Compound & Space group & Method & Remark & Formation energy [eV/atom] & measured \\
\hline
AuRuF$_{6}$ & R$\bar{3}$ & r2SCAN meta-GGA & - & -1.6 & - \\
CoFeO(PO$_{4}$) & Pnma & r2SCAN+U & - & -2.0 & - \\
AlSb (aluminium antimonide) & P6$_{3}$/mmc & DFT-LDA & doubtful: it includes the strain energy of another functional's geometry & 0.0 & AlSb (cubic, F-43m): formation enthalpy -50.2 kJ/mol, or -0.26 eV/atom (298 K) \\
K$_{5}$U$_{2}$Cl$_{12}$ & C2/m & r2SCAN+U & - & -2.2 & - \\
Be$_{3}$N$_{2}$ (triberyllium dinitride) & Ia$\bar{3}$ & r2SCAN+rVV10 & - & -1.3 & formation enthalpy -134.7 kcal/mol (298 K) \\
AgZn$_{2}$AlS$_{4}$ & I$\bar{4}$2m & r2SCAN meta-GGA & - & -0.9 & - \\
Cd4Hg2S4TeSe & P1 & DFT (PBEsol) & doubtful: it relaxed to a cell whose proportions differ from the given one's by over 8% & -0.4 & - \\
Tl$_{2}$Sc$_{2}$PaS$_{6}$ & C2/m & r2SCAN+rVV10 & - & -1.7 & - \\
MgInVCl6 & C2 & r2SCAN+U+rVV10 & - & -1.6 & - \\
MnAlF$_{5}$ & Cmcm & HSE06 hybrid DFT & - & -3.4 & - \\
Os$_{2}$B$_{3}$ & P6$_{3}$/mmc & PET-OMat-S (machine-learned potential) & - & -0.2 & - \\
ZrZn$_{5}$ & Cmmm & PET-MAD-S 1.6 (machine-learned potential) & - & -0.2 & - \\
ThPu$_{2}$O$_{6}$ & P$\bar{3}$m1 & r2SCAN meta-GGA & - & -3.8 & - \\
cubic double perovskite PSN & - & vdW-DF-cx & doubtful: it includes the strain energy of another functional's geometry & -2.5 & - \\
Sr4GeSi3 & Pmm2 & r2SCAN meta-GGA & - & -0.6 & - \\
CaMg$_{2}$MnSe$_{4}$ & Fmmm & SCAN+rVV10 & doubtful: it includes the strain energy of another functional's geometry & -1.5 & - \\